Simulation summary

Li8LuScTi4Te13 (space group P3m1) by r2SCAN meta-GGA -> volume of the unit cell (27 atoms) 671.2 Å³
LaCuAu2Si (space group I4mm) by r2SCAN meta-GGA -> volume of the unit cell (Z = 2) 195.8 Å³
NiCoGe2Si2 (space group R3m) by r2SCAN meta-GGA -> volume of the unit cell (hexagonal axes) 247.6 Å³, number of formula units Z 3
tin carbide (space group P3m1) by DFT (PBEsol) -> volume of the unit cell 159.3 Å³, number of atoms in the cell 10
KCd4As3 (space group R-3m) by r2SCAN meta-GGA -> volume of the unit cell (hexagonal axes, Z = 3) 633.8 Å³
GdHBr2 (space group P63/mmc) by r²SCAN+D3(BJ) -> volume of the unit cell (Z = 2) 181.0 Å³, volume per atom 22.63 Å³
Lu3FeOs5 (space group R-3m) by DFT-LDA -> volume of the unit cell (hexagonal axes, Z = 6) 875.3 Å³
PdAuAl2 (space group P4/mmm) by r2SCAN meta-GGA -> volume of the unit cell (Z = 1) 60.22 Å³
Pd7Sb (space group Fm-3m) by MACE-MPA-0 (machine-learned potential) -> volume of the unit cell 510.7 Å³, number of formula units Z 4
Sn2PbSi (space group I-42d) by SG4 -> volume of the unit cell 506.4 Å³, number of formula units Z 4, volume per atom 31.65 Å³
rock-salt niobium carbide by LAK -> volume of the unit cell 91.87 Å³, number of atoms in the cell 8
Ho2Eu2C5 (space group Pbam) by PBE+U -> volume of the unit cell 321.1 Å³, number of formula units Z 2, volume per atom 17.84 Å³